First-principles data

With r2SCAN meta-GGA, we obtain for BCoMg (#129) a real part ε_1 of the complex permittivity for 633 nm light of -3.0 and an imaginary part of the dielectric constant at a wavelength of 633 nm of 17. With r2SCAN meta-GGA, we obtain for Ta₃W (#10) a real part ε_1 of the complex permittivity for 633 nm light of 0.77 and an imaginary part of the dielectric constant at a wavelength of 633 nm of 15.